Calculated properties

Rb3SmSc2Te6 (C2/m) by r2SCAN+rVV10 => conventional cell volume (24 atoms) 841.9 Å³
orthorhombic CaTiO3 (Pnma) by r2SCAN+U => conventional cell volume 223.4 Å³, number of atoms in the cell 20
triclinic AsP$_{7}$ (P1) by hybrid DFT (HSE06) => conventional cell volume 157.4 Å³, number of atoms in the cell 8
tetragonal Ba$_{2}$CuUO$_{6}$ (I4/m) by DFT (r2SCAN) => conventional cell volume (20 atoms) 297.4 Å³
cubic LiHfPtAl (F$\bar{4}$3m) by r2SCAN+rVV10 => conventional cell volume (Z = 4) 246.5 Å³
orthorhombic Sc$_{4}$GeS$_{2}$ (Pnma) by DFT (r2SCAN) => conventional cell volume (Z = 4) 531.4 Å³
orthorhombic Pd$_{3}$Ag$_{2}$Sn (Cmmm) by OFR2 => conventional cell volume 194.0 Å³, number of formula units Z 2
LiSn2As2 (R-3m) by DFT (LDA) => conventional cell volume (hexagonal axes) 330.8 Å³, number of atoms in the cell 15
tetragonal MgAuGa (I$\bar{4}$m2) by DFT (PBEsol) => conventional cell volume 125.2 Å³, number of atoms in the cell 6
orthorhombic YGe (Pnma) by DFT (PBEsol) => conventional cell volume (Z = 4) 176.0 Å³, volume per atom 22.00 Å³
trigonal BaLa$_{3}$O$_{3}$ (P3m1) by DFT (r2SCAN) => conventional cell volume (7 atoms) 184.7 Å³
triclinic BaAg$_{4}$S$_{3}$ (P$\bar{1}$) by r2SCAN+rVV10 => conventional cell volume (48 atoms) 1104 Å³, volume per atom 23.01 Å³
zinc-blende CdTe (F-43m) by SCAN => conventional cell volume 275.7 Å³, number of formula units Z 4
Sc2AsPSe8 (P1) by rVV10 => conventional cell volume (12 atoms) 312.5 Å³
hexagonal GaAlNi6Si4 (P6/mmm, No. 191) by r2SCAN+rVV10 => conventional cell volume (12 atoms) 153.5 Å³
LaVP2 (C2/c) by r2SCAN+rVV10 => conventional cell volume (160 atoms) 3299 Å³, volume per atom 20.62 Å³
zinc-blende ZnS (F$\bar{4}$3m) by PET-OMAD-S (machine-learned potential) => conventional cell volume 153.8 Å³, number of formula units Z 4
monoclinic Ga$_{2}$AlPAs$_{2}$ (Cm) by PET-OMAD-S (machine-learned potential) => conventional cell volume (12 atoms) 262.6 Å³
monoclinic BaSrMgB$_{2}$S$_{6}$ (Cm) by DFT (r2SCAN) => conventional cell volume (22 atoms) 482.4 Å³
orthorhombic ReFeP (Pnma) by DFT (r2SCAN) => conventional cell volume (Z = 4) 139.4 Å³
D4-ordered silver antimony telluride by DFT (r2SCAN) => conventional cell volume 1820 Å³, number of formula units Z 16
InGa3Te4 (P3m1) by PBE+D3(BJ) => conventional cell volume 249.7 Å³, number of formula units Z 1
hexagonal sodium peroxide (NaO) (P$\bar{6}$m2) by DFT (PBEsol) => conventional cell volume (4 atoms) 50.59 Å³, volume per atom 12.65 Å³
monoclinic Zr$_{2}$SnWS$_{6}$Se$_{2}$ (Cm) by rev-vdW-DF2 => conventional cell volume 539.4 Å³, number of formula units Z 2
cubic TiNiAuZn (F$\bar{4}$3m) by DFT (r2SCAN) => conventional cell volume 229.3 Å³, number of atoms in the cell 16
hexagonal iridium trisilicide (IrSi$_{3}$) (P6$_{3}$mc) by revPBE => conventional cell volume (Z = 2) 128.4 Å³, volume per atom 16.05 Å³
1T'-molybdenum ditelluride by PBE+D3(BJ) => conventional cell volume 291.5 Å³, number of atoms in the cell 12
orthorhombic strontium titanate (SrTiO$_{3}$) (Amm2) by PET-MAD-S 1.6 (machine-learned potential) => conventional cell volume (Z = 2) 119.4 Å³
Mg2PbHg4Se7 (R3m) by DFT (PBEsol) => conventional cell volume (hexagonal axes, 42 atoms) 1234 Å³
L21 Pd$_{2}$TiSn by vdW-DF3-opt2 => conventional cell volume (16 atoms) 264.3 Å³, volume per atom 16.52 Å³
cubic Sr$_{2}$ZnReO$_{6}$ (Fm$\bar{3}$m) by SevenNet-l3i5 (machine-learned potential) => conventional cell volume 517.4 Å³, number of formula units Z 4, volume per atom 12.93 Å³
orthorhombic silicon mononitride (SiN) (Pnnm) by MS0 => conventional cell volume 99.69 Å³, number of atoms in the cell 8